DFT results

C<sub>14</sub>H<sub>6</sub>Ag<sub>2</sub>N<sub>2</sub>NiO<sub>10</sub> (P-1) | r2SCAN+rVV10 | band gap pressure coefficient -110 meV/GPa | calculated V(dE_g/dV) 2.94 eV | calculated a<sub>V</sub> (lowest direct gap) 2.07 eV | fractional change in magnetic moment per fractional change in volume 0.02 | bulk modulus 26.7 GPa
K<sub>4</sub>SnO<sub>4</sub> (potassium orthostannate) (P-1) | DFT (r2SCAN) | band gap pressure coefficient 61.0 meV/GPa | calculated V(dE_g/dV) -2.31 eV | calculated a<sub>V</sub> (lowest direct gap) -2.49 eV | bulk modulus 37.8 GPa
lithium molybdenum oxide (Li<sub>4</sub>MoO<sub>5</sub>) (P-1) | DFT (r2SCAN) | band gap pressure coefficient -7.8 meV/GPa | calculated V(dE_g/dV) 0.65 eV | calculated a<sub>V</sub> (lowest direct gap) 0.29 eV | bulk modulus 83.7 GPa
monoclinic sulfur hexafluoride | r2SCAN+rVV10 | band gap pressure coefficient 5.3 meV/GPa | calculated V(dE_g/dV) -0.07 eV | calculated a<sub>V</sub> (lowest direct gap) -0.19 eV | bulk modulus 12.7 GPa [experimental value: SF6 (phase not stated): bulk modulus 2.62 GPa]
lithium actinium beryllium hydride (LiAcBe<sub>2</sub>H<sub>8</sub>) (P-3) | DFT (r2SCAN) | band gap pressure coefficient -17.7 meV/GPa | calculated V(dE_g/dV) 0.41 eV | calculated a<sub>V</sub> (lowest direct gap) 0.08 eV | bulk modulus 23.1 GPa
barium manganese tin oxide (Ba<sub>2</sub>MnSnO<sub>6</sub>) (Fm-3m) | r2SCAN+U | band gap pressure coefficient 46.6 meV/GPa | calculated V(dE_g/dV) -7.58 eV | calculated a<sub>V</sub> (lowest direct gap) -7.76 eV | fractional change in magnetic moment per fractional change in volume 0.66 | bulk modulus 163 GPa